First-principles data

Crystal, Space group, System, Functional, Remark, Maximum zone-center phonon frequency (no LO-TO splitting) [cm^-1]
Sr₂Ge₄Sb₃As, Cm, -, PET-OMAD-S (machine-learned potential), without LO-TO splitting, 183
Cr6ZnSi, P4/mmm, -, PET-OMat-S (machine-learned potential), without LO-TO splitting, 358
NiAuBi₃, P2₁/m, +2.25% shear strain between [010] and [001], MACE-MPA-0 (machine-learned potential), without LO-TO splitting, 174
PbSc₂SnO₆, R3, -, GGA-PBEsol, without LO-TO splitting, 654
SrGe₃Se₄, R3m, -, B3LYP, without LO-TO splitting, 184
CaMgAgY, F4̄3m, +3.6% uniaxial strain along [110], HSE, without LO-TO splitting, 226
MgCaPt2Al2, P-3m1, -, MACE-MPA-0 (machine-learned potential), without LO-TO splitting, 320
ordered In₂.₅Ga₀.₅S₄, I4̄, at 4 GPa, PET-OMAD-S (machine-learned potential), without LO-TO splitting, 329